Calculated properties

Within DFT (r2SCAN), B2Co2Y in I4/mmm (remark: metallic, and in good metals electrons carry most of the heat) is found to have an electronic part of the thermal conductivity at room temperature derived from the electrical resistivity via the W–F law of 58 W/m·K, a B/G of 1.35, a longitudinal wave speed cL of 6.90 km s⁻¹, a transverse sound velocity of 4.21 km s⁻¹, an average sound speed v_avg of 4.65 km s⁻¹, a ΘD of 609 K and a κ_min of 1.6 W/m·K.